First-principles data

Task: estimate the DFT-PBEsol result for Ga substituting for Si (next to 6 Ti) in WTi5C4Si2 (P3m1) (1 in 8).
Answer: N(E) within ~0.4 eV of E_F 0.307 states/eV per atom

Q: What does r2SCAN+U+rVV10 give for FeH₂Cl₂ (Cccm)?
A: The total magnetic moment per atom is 0.00 μ_B/atom.

Q: What does r2SCAN+rVV10 give for Pr₃Au₃Sb₄ (I4̄3d) (evaluated at temperature T = 600 K)?
A: The median MFP of heat-carrying phonons is 27 nm, the κ-weighted median phonon speed is 2.0 km/s and the median heat-carrier lifetime is 12 ps.

Q: What does r2SCAN and r2SCAN+rVV10 give for BaAg₂SnSe₂S₂ (C2) (remark: signs depend on the cell's orientation)?
A: The 22 component of the linear electro-optic tensor r is -0.53 pm/V and the 52 component of the linear electro-optic tensor r is 0.10 pm/V.

Task: estimate the rev-vdW-DF2 result for SNF (P-421c) (at 1 GPa).
Answer: lowest photon energy hν with α ≥ 10 μm⁻¹ 4.044 eV, reflectivity at 589 nm 12.87 %, index of refraction at 589 nm 2.119, optical constant k at λ = 589 nm 0.000, index of refraction at 193 nm 1.915 and optical constant k at λ = 193 nm 0.569

Task: estimate the DFT (LDA) result for a two-dimensional crystal of TeSe₂ (C2) (2-layer slab).
Answer: CBM depth below vacuum 4.11 eV

Q: What does r2SCAN+U give for Ba₅Y₈Mn₄O₂₁ (I4/m) (evaluated at temperature T = 600 K)?
A: The phononic part of the thermal conductivity is 1.8 W/(m·K), the phonon thermal conductivity of the isotopically pure crystal is 1.8 W/(m·K), the polycrystalline lattice thermal conductivity (100 nm grain size) is 1.6 W/(m·K), the phonon thermal diffusivity is 0.65 mm²/s, the isochoric heat capacity Cv is 2.72 MJ/(m³ K) and the anharmonic phonon linewidth as a percentage of phonon frequency (weighted by heat capacity) is 6.5.

Q: What does r2SCAN+rVV10 give for I-Cu2WS4 (I-42m)?
A: The effective mass of electrons in the (001) plane is 0.98 m_e and the electron effective mass m_e* along the c direction is 8.2 m_e.